First-principles data

[r2SCAN+rVV10] InCrSe3 (indium chromium selenide) (P2_1/m, no. 11): ΔEf = -0.71 eV/atom